First-principles data

Crystal, Space group, Theory, Result
In2O(PO4), P-1, DFT-r2SCAN, mean Bader effective charge QB of In 1.75 e; mean Bader effective charge QB of P 3.88 e; mean Bader effective charge QB of O -1.47 e
Ti3TaC, C2/m, DFT-r2SCAN, mean Bader effective charge QB of Ti 1.19 e; mean Bader effective charge QB of Ta -1.33 e; mean Bader effective charge QB of C -2.25 e